Crystal; Space group; Functional; Remark; Result
GeSiHCl; P3m1; r²SCAN; -; unit-cell volume (4 atoms) 89.24 Å³
LaLuH6; #166; PET-OMat-S (machine-learned potential); -; "conventional cell volume (hexagonal axes) 224.1 Å³; number of formula units Z 3"
TaTi3Si4; #47; DFT-LDA; -; unit cell volume (8 atoms) 113.5 Å³
FeBr2; #12; r2SCAN+rVV10; not the ground state; "volume of the conventional unit cell 150.1 Å³; number of atoms in the cell 6"